Computed values

ordered Cd0.75Hg0.25S0.75Te0.25 (P1, no. 1) by SevenNet-l3i5 (machine-learned potential) → unit cell volume (8 atoms) 229.8 Å³, volume per atom 28.73 Å³
zircon-type NdVO4 by r2SCAN → unit cell volume (Z = 4) 349.0 Å³, volume per atom 14.54 Å³
Bi2Te2O7 (C2/m, no. 12) by LDA (remark: doubtful: it relaxed to a cell whose proportions differ from the given one's by over 8%) → unit cell volume (22 atoms) 334.5 Å³, volume per atom 15.20 Å³
VCl3 (R-3c, no. 167) by HSE06 → unit cell volume (hexagonal axes, Z = 6) 520.8 Å³
TaWPd2 (P4mm, no. 99) by r2SCAN+SOC → unit cell volume 63.43 Å³, number of formula units Z 1
ScFePd (Imma) by PBE → unit cell volume 193.5 Å³, number of formula units Z 4, volume per atom 16.13 Å³
Sc4NiCu2Ga (R-3m, no. 166) by PBEsol → unit cell volume (hexagonal axes) 398.3 Å³, number of atoms in the cell 24
Zn3TiO5 (Pca2_1, no. 29) by r2SCAN → unit cell volume 402.8 Å³, number of atoms in the cell 36